DFT results

τ-Al3Co20B6 / DFT-PBEsol / λ_tr (minority spin): 0.63